Computed values

We ran r2SCAN+rVV10 on UHCl2 in P63/mmc and found that its convex hull distance ΔE_hull is 19 meV atom⁻¹, its cohesive energy is 4.45 eV per atom, its ρ_calc is 6.01 g/cc and its energy of formation including the spin-orbit interaction is -1.666 eV per atom.
When CaPdF4 in I-4m2 is calculated with r²SCAN, the convex hull distance ΔE_hull is 131 meV atom⁻¹, the cohesive energy is 4.31 eV per atom and the ρ_calc is 4.24 g/cc. When CaPdF4 (KBrF4 type, I4/mcm) is measured, the density is 4.58 g/cm³ (X-ray).
When Na2AsI5 in Cm is calculated with r2SCAN+rVV10, the convex hull distance ΔE_hull is 98 meV atom⁻¹, the cohesive energy is 2.31 eV per atom, the ρ_calc is 4.02 g/cc and the energy of formation including the spin-orbit interaction is -0.726 eV per atom.
We ran r2SCAN+rVV10 on KLaMgS3 in Pnma and found that its convex hull distance ΔE_hull is 41 meV atom⁻¹, its cohesive energy is 4.69 eV per atom and its ρ_calc is 3.30 g/cc.
When Rb2Sc4O7 in P-31m is calculated with r²SCAN, the convex hull distance ΔE_hull is 31 meV atom⁻¹, the cohesive energy is 6.16 eV per atom and the ρ_calc is 4.05 g/cc.
We ran r2SCAN+rVV10 on Na2LiGaBr4 in Imma and found that its convex hull distance ΔE_hull is 87 meV atom⁻¹, its cohesive energy is 3.02 eV per atom and its ρ_calc is 3.56 g/cc.
When Sc2HfRh in P4/mmm is calculated with r²SCAN, the convex hull distance ΔE_hull is 101 meV atom⁻¹, the cohesive energy is 5.42 eV per atom, the ρ_calc is 7.75 g/cc and the energy of formation including the spin-orbit interaction is -0.452 eV per atom.
When InNbF6 in R-3m is calculated with r²SCAN, the convex hull distance ΔE_hull is 10 meV atom⁻¹, the cohesive energy is 4.78 eV per atom and the ρ_calc is 3.97 g/cc.
We ran r2SCAN+rVV10 on RbSrI2Cl in P4/mmm and found that its convex hull distance ΔE_hull is 114 meV atom⁻¹, its cohesive energy is 3.45 eV per atom, its ρ_calc is 3.38 g/cc and its energy of formation including the spin-orbit interaction is -2.042 eV per atom.
We ran r2SCAN+rVV10 on Au2NpBr6 in C2/c and found that its convex hull distance ΔE_hull is 57 meV atom⁻¹, its cohesive energy is 3.27 eV per atom, its ρ_calc is 6.41 g/cc and its energy of formation including the spin-orbit interaction is -0.868 eV per atom.
We ran r²SCAN on Na3YIn2O6 in C2/m and found that its convex hull distance ΔE_hull is 24 meV atom⁻¹, its cohesive energy is 4.68 eV per atom and its ρ_calc is 5.21 g/cc.
We ran r²SCAN on silver orthosilicate in P42/n and found that its convex hull distance ΔE_hull is 0.0 meV atom⁻¹, its cohesive energy is 4.17 eV per atom and its ρ_calc is 6.65 g/cc.
When C13H13NO4 in C2 is calculated with r2SCAN+rVV10, the convex hull distance ΔE_hull is 303 meV atom⁻¹, the cohesive energy is 4.92 eV per atom and the ρ_calc is 1.39 g/cc.
When Li7Mn5O12 in P-1 is calculated with r2SCAN+U, the convex hull distance ΔE_hull is 23 meV atom⁻¹ and the ρ_calc is 4.10 g/cc.
We ran r2SCAN+rVV10 on gallium(II) sulfide in C2/m and found that its convex hull distance ΔE_hull is 36 meV atom⁻¹, its cohesive energy is 3.79 eV per atom and its ρ_calc is 3.88 g/cc. Experimentally, GaS (P63/mmc) has a density of 3.86 g/cm³ (298 K).
We ran r2SCAN+U on Ca2TaWO6 in P21/m and found that its convex hull distance ΔE_hull is 86 meV atom⁻¹ and its ρ_calc is 7.32 g/cc.
We ran r2SCAN+U on BaYCuCoO5 in P4/nmm (remark: One compound that might be among its lowest competing phases, Cu5Co19O32 (structure by analogy, space group R3m, with 56 atoms in its primitive cell), went uncalculated, so the energy above the hull may be too low) and found that its convex hull distance ΔE_hull is 8 meV atom⁻¹.
When C6H9O9P3 in P-1 is calculated with r2SCAN+rVV10, the convex hull distance ΔE_hull is 86 meV atom⁻¹, the cohesive energy is 4.89 eV per atom and the ρ_calc is 1.97 g/cc.
We ran r²SCAN on BaCaLaBiO6 in P42/nnm and found that its convex hull distance ΔE_hull is 17 meV atom⁻¹, its cohesive energy is 5.34 eV per atom, its ρ_calc is 6.70 g/cc and its energy of formation including the spin-orbit interaction is -2.560 eV per atom.
We ran r2SCAN+rVV10 on K2Hg2Te2Se in C2/m and found that its convex hull distance ΔE_hull is 45 meV atom⁻¹, its cohesive energy is 2.26 eV per atom, its ρ_calc is 5.63 g/cc and its energy of formation including the spin-orbit interaction is -0.692 eV per atom.
We ran r²SCAN on RhNb3(PO4)6 in R3 and found that its convex hull distance ΔE_hull is 0.0 meV atom⁻¹, its cohesive energy is 5.78 eV per atom and its ρ_calc is 3.34 g/cc.
When Rb2TiVS4 in Fddd is calculated with r2SCAN+rVV10, the convex hull distance ΔE_hull is 90 meV atom⁻¹, the cohesive energy is 4.43 eV per atom and the ρ_calc is 2.93 g/cc.
When TmSCl in Pmmn is calculated with r2SCAN+rVV10 (remark: 4f levels left out), the convex hull distance ΔE_hull is 0.0 meV atom⁻¹ and the ρ_calc is 5.15 g/cc.
When Ba2HfTe4 in P21/m is calculated with r2SCAN+rVV10, the convex hull distance ΔE_hull is 81 meV atom⁻¹, the cohesive energy is 4.57 eV per atom, the ρ_calc is 5.77 g/cc and the energy of formation including the spin-orbit interaction is -1.544 eV per atom.